Calculated properties

| formula | symmetry | functional | result |
|---|---|---|---|
| ordered SrGe₀.₅Si₀.₅N₂ | I4̄, #82 | r²SCAN | mass per unit volume 5.026 g cm⁻³; average nearest-neighbour interatomic distance 1.983 Å; unit-cell parameter a 5.536 Å; c lattice constant 7.157 Å; ⟨d⟩ from the Sr site to its 4 NNs 2.598 Å |
| Sc₃VO₆ | Ia3̄, #206 | r²SCAN+U+rVV10 | mass per unit volume 4.09 g cm⁻³; formation energy with respect to competing phases 16 meV/atom |
| HfAgSn2 | C2 | r²SCAN | mass per unit volume 10.26 g cm⁻³; formation energy with respect to competing phases 40 meV/atom; cohesive energy (E_coh) 4.10 eV/atom; electronic DOS g(E_F) 0.40 per eV per atom |
| CaAg₂S₂ | I4₁/amd, #141 | r²SCAN+rVV10 | mass per unit volume 5.04 g cm⁻³; formation energy with respect to competing phases 54 meV/atom; cohesive energy (E_coh) 3.95 eV/atom |